Calculated properties

## trigonal CrO6WY (P-31c)
r²SCAN+U results
VB effective density of states at 300 K: 7.9e+20 cm^-3
energy separation to the next valence band of the same spin: 0.00 eV
energy distance to the opposite-spin VBM: 1.29 eV

## orthorhombic CaO10P2V2 (Fdd2)
r²SCAN+U results
VB effective density of states at 300 K: 2.4e+20 cm^-3
energy separation to the next valence band of the same spin: 0.00 eV
energy distance to the opposite-spin VBM: 1.39 eV